- SrGa<sub>2</sub>H<sub>2</sub> (space group P-3m1): r2SCAN unit-cell volume (5 atoms) 78.45 Å³
- hexagonal Mg<sub>3</sub>BN<sub>3</sub>: HSE06 unit-cell volume 173.2 Å³, number of formula units Z 2
- InGa<sub>5</sub>P<sub>6</sub> (space group Cm): PBEsol unit-cell volume 502.0 Å³, number of formula units Z 2
- HfZrN<sub>2</sub> (space group C2/m): r2SCAN unit-cell volume 189.2 Å³, number of formula units Z 4
- SrPbTiSnO<sub>6</sub> (space group R3m): MACE-MPA-0 (machine-learned potential) unit-cell volume (hexagonal axes, 30 atoms) 395.0 Å³
- YNiHgSi<sub>2</sub> (space group I-4m2): optB86b-vdW unit-cell volume 173.3 Å³, number of formula units Z 2
- Hf2TaVSi4 (space group Pmm2): MACE-MPA-0 (machine-learned potential) unit-cell volume 127.7 Å³, number of formula units Z 1
- MnGe<sub>2</sub> (space group I4/mcm): r2SCAN (remark: doubtful) unit-cell volume 179.6 Å³, number of atoms in the cell 12
- ordered Mg<sub>0.8</sub>Zn<sub>0.2</sub>O (space group R-3m): SevenNet-0 (machine-learned potential) unit-cell volume (hexagonal axes, 30 atoms) 292.6 Å³
- InScGaY<sub>2</sub>N<sub>5</sub> (space group Cm): PBEsol unit-cell volume 304.0 Å³, number of atoms in the cell 20
- Rb<sub>2</sub>CaBr<sub>4</sub> (space group I4/mmm): r²SCAN+rVV10 unit-cell volume 533.1 Å³, number of formula units Z 2
- Li<sub>4</sub>GeO<sub>4</sub> (space group Cmcm): HSE06 unit-cell volume 342.4 Å³, number of atoms in the cell 36